Simulation summary

When the (0001) surface of BaSn3 in P63/mmc (ending in BaSn3 over BaSn3) is calculated with r²SCAN, the electron work function is 3.51 eV.
We ran HSE06+SOC on holes in Ag2GeTe2Se in Cmc21 and found that its S (900 K, doping 1e+18 cm⁻³) is -141 μV K⁻¹, its S (900 K, doping 1e+19 cm⁻³) is 337 μV K⁻¹, its S (900 K, doping 1e+20 cm⁻³) is 298 μV K⁻¹ and its S (900 K, doping 1e+21 cm⁻³) is 111 μV K⁻¹.
We ran r²SCAN+U on MgNiF<sub>5</sub> in P2<sub>1</sub>/c, No. 14 (for T = 300 K) and found that its lattice thermal conductivity κ<sub>L</sub> is 3.4 W/(m·K), its isotope-pure lattice thermal conductivity (LTC) is 3.4 W/(m·K), its lattice thermal conductivity of a polycrystal with 100 nm grains is 2.7 W/(m·K), its thermal diffusivity of the lattice is 1.1 mm²/s, its constant-volume heat capacity is 2.98 MJ/(m³ K) and its mode-heat-capacity-weighted average anharmonic linewidth as a percentage of frequency is 2.9.
When GdMnB4 in Pbam is calculated with r²SCAN, the μ<sub>0M</sub> is 1.00 T and the spin polarisation at the Fermi level is -26 %.
When cobalt metastannate (CoSnO<sub>3</sub>) in R-3, No. 148 is calculated with SevenNet-l3i5 (machine-learned potential), the cell volume per atom is 11.8 Å3/atom.
When PmCrWO<sub>6</sub> in P-31c, No. 163 is calculated with r²SCAN+U, the electron DOS effective mass is 2.2 mₑ, the effective conduction band density of states (300 K) is 8e+19 per cm³, the separation between the lowest conduction band and the next one of the same spin is 0.15 eV, the energy distance to the bottom of the conduction band of opposite spin is 0.10 eV, the hole effective mass m<sub>p</sub>* is 5.9 mₑ and the m<sub>dh</sub>* is 8.2 mₑ.
We ran r²SCAN+rVV10 with HSE06 band edges on GaPO<sub>4</sub> (0001) with a TaO<sub>2</sub> (100) overlayer (remark: this method failed a lab check: a barrier's change between two metals on one substrate) and found that its barrier height Φ<sub>Bn</sub> is 2.27 eV and its barrier height Φ<sub>Bp</sub> is 4.45 eV.
When stannite CuZn<sub>2</sub>GaSe<sub>4</sub> in I-42m, No. 121 is calculated with Boltzmann equation in r²SCAN, the ratio of maximum to minimum directional lattice thermal conductivity at room temperature from the Boltzmann transport equation with the r2SCAN functional is 1.09, the smallest principal value of the lattice thermal conductivity tensor at room temperature from the Boltzmann transport equation with r²SCAN is 9.21 W/(m·K), the mean relative phonon linewidth at room temperature (r2SCAN) is 1.4 % and the orientation-averaged phonon thermal conductivity at room temperature from r²SCAN Boltzmann transport calculations is 9.47 W/(m·K).
We ran r²SCAN and r²SCAN+rVV10 on MgZnTe2 in P3m1 and found that its highest polar LO phonon frequency is 295 1/cm.
We ran r²SCAN+rVV10 on BaLaS<sub>2</sub> in R-3m, No. 166 and found that its V<sub>zz</sub>(Ba) is -4.84 ×10²¹ V/m², its EFG asymmetry parameter η at the Ba site is 0.00, its size of the Ba NMR quadrupolar coupling C<sub>Q</sub> is 27.6 MHz, its highest-frequency Ba NQR line is 13.8 MHz, its V<sub>zz</sub>(La) is 2.68 ×10²¹ V/m² and its EFG asymmetry parameter η at the La site is 0.00.
We ran r²SCAN+SOC on Ag2CdZn3Ga2S8 in P1 and found that its SOC-induced valence-band spin splitting is 1 meV and its conduction-band spin splitting is 0.00 meV.
When La<sub>4</sub>SnTe<sub>3</sub> in I4/mmm, No. 139 is calculated with r²SCAN+rVV10, the average Bader charge of La is 1.51 e, the average Bader charge of Sn is -1.79 e and the average Bader charge of Te is -1.42 e.